1. La2HgCd2As4 (P3m1, No. 156): r2SCAN net moment 0.00 μB per formula unit
2. SrGeCrNbO6 (F-43m, No. 216): PBEsol (remark: another spin order may be lower) net moment 3.0 μB per formula unit
3. NdNiSb2 (P4/nmm): HSE06 (remark: other calculations of this phase find no net moment) net moment 3.13 μB per formula unit
4. MnFe2Co3 (P4/mmm, No. 123): r2SCAN net moment 14.01 μB per formula unit
5. Ta2ON2 (Pbca, No. 61): r2SCAN net moment 0.00 μB per formula unit
6. BaCaMn8As4 (P2/m, No. 10): HSE06 (remark: another spin order may be lower) net moment 33.84 μB per formula unit
7. Mg16IrAs7N24 (Pm, No. 6): r²SCANh net moment 0.00 μB per formula unit
8. Ca2SiP4 (I-42d, No. 122): r2SCAN net moment 0.00 μB per formula unit
9. Mg3Si4H4Br6 (P-3m1, No. 164): r2SCAN net moment 0.00 μB per formula unit
10. Cu8Ti2Pt (C2/m, No. 12): r2SCAN (remark: another spin order may be lower) net moment 1.27 μB per formula unit
11. PbPt2O6 (Pmn21, No. 31): r2SCAN net moment 0.00 μB per formula unit
12. TiAg (Pmma, No. 51): PBEsol+SOC (remark: doubtful: the result may owe much to the strain of another method's geometry; another spin order may be lower) net moment 1.08 μB per formula unit